First-principles data

We ran r2SCAN on tetragonal TiBaO₃(100) surface [P4mm, No. 99] (a half-occupied layer of TiO₂ termination above BaO) and found that its perpendicular relaxation of the outermost titanium atoms away from the slab's central plane is -0.03 Å.

We ran PBEsol on trigonal InNaSe₂ [P-3m1, No. 164] (-3% biaxial strain in the (0001) plane) and found that its frequency of the lowest Γ-point optical mode (negative values denote imaginary frequencies) is 108.9 cm⁻¹.

When N vacancy in Li6NBr3 [Ibca] (site 8b at 0.25 0.25 0.25, in the growth that favours it most) is calculated with r²SCAN with HSE06 band edges (remark: further charges may be stable), the formation energy for EF in the middle of the band gap is 0.59 eV.

When TiSnTe4 [I-4] is calculated with PBEsol, the atomic volume is 33.8 Å³ per atom.

We ran LDA on monoclinic ordered BiSbSe₀.₅S₀.₅Te₂ [P2/m, No. 10] and found that its frequency of the lowest Γ-point optical mode (negative values denote imaginary frequencies) is 44.37 cm⁻¹.

We ran r2SCAN on tetragonal InNi₂CoC [P4/mmm, No. 123] (remark: metallic, and in good metals electrons carry most of the heat) and found that its B/G is 2.38, its longitudinal sound velocity is 5.93 km s⁻¹, its shear sound velocity is 3.08 km s⁻¹, its Debye velocity is 3.45 km s⁻¹, its Debye temp. is 457 K and its κ_min is 1.3 W/m-K.

When Ca2Rh4SbAs3 [P-4m2] is calculated with r2SCAN, the Rh–As nearest-neighbor distance is 2.40 Å, the Rh–Sb nearest-neighbor distance is 2.57 Å and the Ca–As nearest-neighbor distance is 3.21 Å.

We ran r²SCAN+U on orthorhombic WScO₄ [Cmmm, No. 65] (at 300 K) and found that its median free path of the heat carriers is 37 nm, its median group velocity of heat-carrying phonons is 3.5 km s⁻¹ and its median relaxation time of heat-carrying phonons is 9.5 ps.

When a Co atom occupying a Si lattice site in orthorhombic Ba₅Si₂N₆ [P2₁2₁2₁, No. 19] (site 4a at 0.19 0.63 0.81) is calculated with r²SCAN with HSE06 band edges (remark: further charges may be stable), the full width at half maximum of the emission band at 300 K for electron capture at charge +1 is 0.44 eV.

We ran r2SCAN on tetragonal AgCuY₂C [P4/mmm, No. 123] (remark: without LO-TO splitting) and found that its top zone-centre optical mode is 668 cm⁻¹.

We ran MACE-MPA-0 (machine-learned potential) on TiIrAgGa [F-43m] and found that its elastic stiffness c11 is 142.2 GPa, its elastic stiffness c12 is 170.4 GPa and its elastic stiffness c44 is 61.26 GPa.

We ran r2SCAN on orthorhombic FeMn₂Nb₂Si [Cmcm, No. 63] and found that its mean formation energy of a set of vacancies is 2.82 eV.

We ran r2SCAN on the (10-10) surface of ErHg3 [P63/mmc] (ending in 2 Hg over ErHg) and found that its surface formation energy is 0.62 J/m².

When CsZnGaAs2 [C2/m] is calculated with r²SCAN+SOC, the VB spin splitting is 0.00 meV, the linear-in-k valence-band spin-splitting parameter is 0.00 eV Å, the energy separation of the spin-split conduction bands is 0.00 meV and the spin-splitting strength α in the conduction band is 0.00 eV Å.

We ran r²SCAN+rVV10 on orthorhombic NbTa₂MnS₈ [Pmm2, No. 25] and found that its shear elastic modulus is 27.3 GPa, its tensile modulus is 69.3 GPa, its Poisson's ratio is 0.27, its mass per unit volume is 5.55 g/cm³, its bulk modulus B is 38.3 GPa and its elastic anisotropy (universal index) is 7.6.

When monoclinic Pt₁₂Pd₂B₅ [C2/m, No. 12] is calculated with r2SCAN, the DOS at EF with SOC is 0.52 per eV per atom.

When GdPdH4 [Cmcm] is calculated with r2SCAN, the Pd–H nearest-neighbor distance is 1.71 Å and the Gd–H nearest-neighbor distance is 2.33 Å.

We ran r²SCAN+SOC on orthorhombic Au₃NbTa [Cmcm, No. 63] and found that its theoretical E_gap is 0.00 eV.

We ran r²SCAN+rVV10 with HSE06 band edges on cubic AlAs(110) on a monoclinic AlGa₃N₄(010) [wurtzite (11-20)] substrate and found that its Ev(AlAs) - Ev(AlGa₃N₄) is 1.08 eV and its Ec(AlAs) - Ec(AlGa₃N₄) is -0.676 eV.

We ran r²SCAN+U on orthorhombic WVO₄ [Cmmm, No. 65] and found that its W–O nearest-neighbor distance is 1.90 Å and its V–O nearest-neighbor distance is 1.98 Å.

We ran r2SCAN on cubic Laves phase Al₂Y and found that its real part of the relative permittivity at 633 nm is 4.2 and its absorptive part ε2 of the complex permittivity for 633 nm light is 38.

We ran HSE06 on Sr4CaO5 [I4/m] and found that its high-frequency relative permittivity is 3.37, its refractive index (RI) is 1.83, its birefringence δ is 0.000, its reflectivity below the band gap is 0.087 and its αe is 17.4 Å³ per formula unit.

We ran r2SCAN on trigonal Pt₂Ba₃ [P-3m1, No. 164] and found that its spectral reflectance R(λ) at 450 nm is 39 %, its spectral reflectance R(λ) at 550 nm is 29 %, its spectral reflectance R(λ) at 633 nm is 23 % and its spectral reflectance R(λ) at 650 nm is 26 %.

When triclinic C₁₀H₉ClN₂O [P-1, No. 2] is calculated with r²SCAN+rVV10, the distance to the convex hull is 279 meV per atom, the atomization energy per atom is 4.97 eV per atom and the mass per unit volume is 1.57 g/cm³.